Crystal	Space group	Theory	Result
rhombohedral CuSiSbS	R3m, No. 160	DFT-PBEsol	volume of the conventional unit cell (hexagonal axes, Z = 3) 254.9 Å³; volume per atom 21.24 Å³
CaPtGa	P63/mmc	vdW-DF2	volume of the conventional unit cell (6 atoms) 138.8 Å³
rhombohedral lanthanum indium gallium oxide (La2InGaO6)	R-3, No. 148	r2SCAN+D3(BJ)	volume of the conventional unit cell (hexagonal axes) 383.7 Å³; number of atoms in the cell 30
trigonal yttrium scandium indium nitride (YScInN3)	P3m1, No. 156	DFT (LDA)	volume of the conventional unit cell 74.25 Å³; number of atoms in the cell 6
hexagonal Na3Bi	P63/mmc	PET-OMat-S (machine-learned potential)	volume of the conventional unit cell 242.1 Å³; number of atoms in the cell 8; volume per atom 30.26 Å³
tetragonal CdMoTeO6	P-421m, No. 113	r2SCAN+D4	volume of the conventional unit cell 252.0 Å³; number of atoms in the cell 18
trigonal Mg3Bi2 intermetallic	P-3m1, No. 164	HSE06+D3	volume of the conventional unit cell 130.1 Å³; number of atoms in the cell 5
cubic potassium calcium chloride (KCaCl3)	Pm-3m, No. 221	r2SCAN+rVV10	volume of the conventional unit cell (5 atoms) 150.1 Å³; volume per atom 30.02 Å³
hexagonal SrNi2 intermetallic	P63/mmc, No. 194	DFT (r2SCAN)	volume of the conventional unit cell (12 atoms) 204.8 Å³
CoIn4Ni8	C2/m	MACE-MPA-0 (machine-learned potential)	volume of the conventional unit cell 356.9 Å³; number of atoms in the cell 26
tetragonal CsK2OCl	P4/mbm, No. 127	optB88-vdW	volume of the conventional unit cell 292.5 Å³; number of formula units Z 2
hexagonal Mg2PtGa intermetallic	P63/mmc, No. 194	r2SCAN+rVV10	volume of the conventional unit cell 140.4 Å³; number of formula units Z 2; volume per atom 17.55 Å³
orthorhombic uranium antimonide (U2Sb)	Pnma, No. 62	DFT (r2SCAN)	volume of the conventional unit cell 302.9 Å³; number of formula units Z 4; volume per atom 25.24 Å³
monoclinic nickel titanium nitride (NiTi6N3)	P21/m, No. 11	DFT (r2SCAN)	volume of the conventional unit cell (Z = 2) 240.4 Å³
CsW(PO4)2	C2/m	DFT (r2SCAN)	volume of the conventional unit cell (Z = 2) 390.0 Å³; volume per atom 16.25 Å³
orthorhombic barium copper scandium selenide (BaCuScSe3)	Cmcm, No. 63	r2SCAN+rVV10	volume of the conventional unit cell (Z = 4) 570.2 Å³; volume per atom 23.76 Å³
tetragonal In5P3Sb2	I-4m2, No. 119	DFT-PBE	volume of the conventional unit cell 613.1 Å³; number of atoms in the cell 20; volume per atom 30.65 Å³
rhombohedral MnMgC2O6	R-3, No. 148	DFT-PBEsol	volume of the conventional unit cell (hexagonal axes, Z = 3) 290.5 Å³
Ti2NiP2	P63/mmc	DFT (r2SCAN)	volume of the conventional unit cell (Z = 2) 139.0 Å³
hexagonal molybdenum vanadium nitride (Mo2VN3)	P-6, No. 174	DFT-PBEsol	volume of the conventional unit cell (6 atoms) 60.29 Å³; volume per atom 10.05 Å³
GaAl5P6	P-4m2	DFT (LDA)	volume of the conventional unit cell 241.0 Å³; number of atoms in the cell 12
orthorhombic Cs5AsS4Cl2	Amm2, No. 38	r2SCAN+rVV10	volume of the conventional unit cell (24 atoms) 926.2 Å³
FeBe12	I4/mmm	DFT-PBEsol	volume of the conventional unit cell (Z = 2) 205.1 Å³
monoclinic Sr2Ni2Zn intermetallic	C2/c, No. 15	DFT (r2SCAN)	volume of the conventional unit cell (Z = 4) 449.4 Å³